When monoclinic rubidium lithium molybdate (space group Pc, #7) is calculated with DFT (r2SCAN), the net moment is 0.00 μB/formula unit.
When tetragonal tungsten disilicide (space group I4/mmm, #139) is calculated with MS2, the magnetic moment is 0.00 μB/formula unit.
We ran r2SCAN+rVV10 on hexagonal ScBaSi3 (space group P6/mmm, #191) and found that its total spin moment is 0.00 μB/formula unit.
We ran DFT (r2SCAN) on tetragonal Ga4Cu3LiS8 (space group P-4, #81) and found that its magnetic moment is 0.00 μB/formula unit.
We ran DFT (LDA) on tetragonal GaNi2FeN (space group P4/mmm, #123) and found that its total magnetic moment per formula unit is 1.88 μB.
When orthorhombic ZnNi2Sr (space group Pmma, #51) is calculated with DFT (r2SCAN), the total spin moment is 0.00 μB/formula unit.
We ran r2SCAN+U+rVV10 on tetragonal MoCr2O6 (space group P42/mnm, #136) and found that its total spin moment is 0.00 μB per formula unit.
When L12 MnPt3 (space group Pm-3m, #221) is calculated with DFT (LDA), the total spin moment per formula unit is 4.14 μB.
When hexagonal NbRbSe2 (space group P63/mmc, #194) is calculated with r2SCAN+rVV10, the net moment is 0.00 μB/formula unit.
When rhombohedral Bi4Te3S3 (space group R3m, #160) is calculated with rev-vdW-DF2, the total magnetic moment is 0.00 μB per formula unit.
When trigonal Pt3Os9CaSr2Sb36 (space group P-3, #147) is calculated with DFT (r2SCAN), the magnetic moment is 0.00 μB per formula unit.
When monoclinic Sn2LiNa3O6 (space group C2/m, #12) is calculated with DFT (r2SCAN), the net moment per formula unit is 0.00 μB.
We ran DFT (r2SCAN) on cubic Al4CuNi3 (space group Im-3m, #229) and found that its net moment is 0.00 μB/formula unit.
When rhombohedral ReAl12Sr7O24Se2 (space group R3m, #160) is calculated with DFT (r2SCAN) (remark: the magnetic order is undecided), the total spin moment is 5.00 μB per formula unit.
When cementite (iron carbide) (space group Pnma, #62) is calculated with DFT (LDA), the magnetic moment is 5.86 μB/formula unit.
We ran optB86b-vdW on calcite-type vanadium borate and found that its net moment per formula unit is 2.0 μB.
When IrRhCo2 (space group P3m1) is calculated with DFT-PBE (remark: another spin order may be lower), the net moment is 3.40 μB/formula unit.
We ran revPBE on Nb3Au (space group Pm-3n) and found that its total spin moment is 0.00 μB per formula unit.
We ran DFT (r2SCAN) on triclinic Nb3RuK2O11 (space group P1, #1) and found that its magnetic moment is 0.00 μB per formula unit.
We ran DFT (r2SCAN) on rhombohedral SnCu2Se2Br2 (space group R-3m, #166) and found that its net moment per formula unit is 0.00 μB.
We ran r2SCAN+rVV10 on fluorite-type NbH2 (space group Fm-3m) and found that its net moment per formula unit is 0.00 μB.
We ran DFT (r2SCAN) on Zn3Sn7 (space group P-1) and found that its magnetic moment per formula unit is 0.00 μB.
When trigonal VAu3O4 (space group P-3m1, #164) is calculated with DFT (r2SCAN), the M_tot per f.u. is 0.00 Bohr magnetons.
When orthorhombic CrTi3Ge8 (space group C222, #21) is calculated with DFT-PBEsol (remark: the magnetic order is undecided), the net moment per formula unit is 1.03 μB.